Simulation summary

Mn2Al4GaGe (P-6m2) (1 + 1 superlattice) was studied in PBEsol+DMFT, where its electronic specific heat coefficient equals 21.896 mJ/(mol K²).

Within PBEsol+DMFT, GdRuGe2 (P2_1/m) is found to have an electronic specific heat coefficient of 3.644 mJ/(mol K²).

WTiSn2S8 (C2/m) was studied in PBEsol+DMFT, where its electronic specific heat coefficient equals 13.49 mJ/(mol K²).

The (110) surface of Ta3Nb4 (I4/mmm) (4.6 Å film) was studied in PBEsol+DMFT, where its electronic specific heat coefficient equals 24.507 mJ/(mol K²).